Computed values

At the PET-MAD-S 1.6 (machine-learned potential) level, Ca4ZnCd3Si4 in Imm2 (remark: doubtful: the cell and its end members may not have kept one structure) shows a ΔE$_{mix}$ vs. P63/mmc CaZnSi and P63/mmc CaCdSi of 8.375 meV atom⁻¹.